crystal, symmetry, case, method, result
Ca3Al2P4, C2/c, electrons, r2SCAN+SOC, peak relaxation-time-normalized power factor at room temperature with S at least 100 μV K⁻¹ in absolute value 4.5 ×10¹⁰ W/(m K² s)
tetragonal zirconium titanium oxide (Zr₂TiO₆), P4₂/mnm, mobile holes (h⁺), r2SCAN+SOC, (PF/τ)_max (300 K) 5.9 ×10¹⁰ W/(m K² s); (PF/τ)_max (600 K) 15 ×10¹⁰ W/(m K² s); (PF/τ)_max (900 K) 26 ×10¹⁰ W/(m K² s)